Q: What does DD-RSH-CAM give for a fluorine interstitial in LiTaF6 (R-3, rhombohedral)?
A: The transition level above valence band (+1/0) is 3.34 eV, the transition level below conduction band (+1/0) is 9.69 eV, the transition level above valence band (0/-1) is 5.92 eV and the transition level below conduction band (0/-1) is 7.10 eV.

Q: What does HSE06 give for Rb2NaScBr6 (I4/m, tetragonal)?
A: The computed band gap is 4.66 eV.

Task: estimate the r²SCAN with HSE06 band edges result for a lanthanum substitutional on strontium in SrCa2O3 (P-3m1, trigonal).
Answer: transition level above valence band (+1/0) 4.97 eV and transition level below conduction band (+1/0) 0.03 eV

Q: What does HSE06 give for Ti2Sn2Te3SSe4 (P1)?
A: The lattice constant a is 6.782 Å, the lattice constant b is 6.955 Å, the lattice constant c is 8.789 Å, the density is 4.355 g/cm³, the mean distance to the nearest neighbour is 2.441 Å and the shortest distance from S to its first shell of neighbours is 2.262 Å.

Q: What does r²SCAN shifted to the HSE06 gap give for CsBa2PuO5 (Immm, orthorhombic)?
A: The refractive index at 589 nm (along a) is 1.95, the refractive index at 589 nm (along b) is 1.97 and the refractive index at 589 nm (along c) is 2.05.

Task: estimate the r²SCAN+rVV10 result for CsNO3 (R3m).
Answer: shear modulus 6 GPa and Young's modulus 16 GPa

Q: What does r²SCAN+rVV10 give for ordered AgGa0.5Al0.5Te2 (I-4, tetragonal)?
A: The rms displacement along one axis at 298 K (Ag) is 0.171 Å, the rms displacement along one axis at 298 K (Ga) is 0.122 Å, the rms displacement along one axis at 298 K (Al) is 0.120 Å and the rms displacement along one axis at 298 K (Te) is 0.125 Å.

Q: What does r²SCAN with spin–orbit coupling give for NaSr3Br7 (Cmcm, orthorhombic)?
A: The r2SCAN gap with the coupling is 4.41 eV.